First-principles data

orthorhombic TaVO₅ (Pnma) by r²SCAN+rVV10 -> net magnetic moment 0.00 μB/formula unit
Co2O3 (R-3c) by r2SCAN -> magnetic moment per formula unit 0.00 μB
hexagonal Nb₂FeCo₃ (P6₃/mmc) by PBEsol (remark: other calculations of this phase find no net moment) -> magnetic moment per formula unit 2.18 μB
monoclinic MgBe₈P₆ (P2₁/m) by r2SCAN -> M_tot 0.00 μB per formula unit
BaAlSn3 (Cm) by r2SCAN -> net magnetic moment 0.00 μB per formula unit
K4Tl3MnO8 (C2/m) by r2SCAN -> magnetic moment 0.00 μB per formula unit
cubic MnRhTe (F-43m) by r2SCAN -> magnetic moment per formula unit 4.12 μB
hexagonal CsLi₂Zn₁₀Al₃ (P-62m) by r²SCAN+rVV10 -> magnetic moment 0.00 μB per formula unit